Simulation summary

We ran hybrid DFT (HSE06) on CuGa3AsPTe2 (I212121) and found that its conventional cell volume (32 atoms) is 781.3 Å³.

When PtPdCu2 (C2/m) is calculated with SevenNet-l3i5 (machine-learned potential), the conventional cell volume (8 atoms) is 111.1 Å³ and the volume per atom is 13.89 Å³.

When NiPt2Au9 (C2/m) is calculated with hybrid DFT (HSE06), the conventional cell volume (Z = 2) is 398.0 Å³.

When Pd4GaGe (Pnma) is calculated with DFT (r2SCAN), the conventional cell volume is 361.9 Å³ and the number of formula units Z is 4.

When Sn2SiGeS4Se4 (C2) is calculated with PET-OMAD-S (machine-learned potential), the conventional cell volume is 640.0 Å³ and the number of formula units Z is 2.

When AgScSeS (R3m) is calculated with DFT (r2SCAN), the conventional cell volume (hexagonal axes) is 268.4 Å³ and the number of formula units Z is 3.

When InGaAl2N4 (P-6m2) is calculated with DFT (r2SCAN), the conventional cell volume is 92.59 Å³ and the number of formula units Z is 1.

When BaMn2SbAs (I4mm) is calculated with DFT (PBEsol) (remark: not the ground state), the conventional cell volume (10 atoms) is 213.6 Å³.